Calculated properties

With r2SCAN, we obtain for Nb1 O6 Rb2 V1 in #20 a unit cell volume (Z = 4) of 708.8 Å³.